{"compound": "lacunar spinel V₄GaSe₈", "space_group": "#216", "method": "r2SCAN meta-GGA", "net moment per formula unit [μB]": 5.01}
{"compound": "GdNi2", "space_group": "Fd-3m", "method": "PBEsol+U", "net moment per formula unit [μB]": 0.00}
{"compound": "tetragonal Be₃V₂O₈", "space_group": "#81", "method": "r2SCAN meta-GGA", "net moment per formula unit [μB]": 0.00}
{"compound": "orthorhombic Cu₂Co₃Pt", "space_group": "#65", "method": "DFT-LDA", "remark": "another spin order may be lower", "net moment per formula unit [μB]": 4.78}
{"compound": "monoclinic VP₃O₉", "space_group": "#9", "method": "r2SCAN meta-GGA", "net moment per formula unit [μB]": 2.00}
{"compound": "brizziite (NaSbO₃)", "method": "HSE06 hybrid DFT", "net moment per formula unit [μB]": 0.00}
{"compound": "tetragonal Ca₃Cu₄Ge", "space_group": "#140", "method": "r2SCAN meta-GGA", "net moment per formula unit [μB]": 0.00}
{"compound": "monoclinic KNaCaSiS₄", "space_group": "#4", "method": "HSE06 hybrid DFT", "net moment per formula unit [μB]": 0.00}